{"compound": "Sr6Fe5O15", "space_group": "P1", "method": "r²SCAN+U", "single-crystal elastic constant C24 [GPa]": 5.8, "single-crystal elastic constant C25 [GPa]": 14.5, "single-crystal elastic constant C26 [GPa]": 6.7, "single-crystal elastic constant C34 [GPa]": 7.3, "single-crystal elastic constant C35 [GPa]": 9.5, "single-crystal elastic constant C36 [GPa]": 12.5}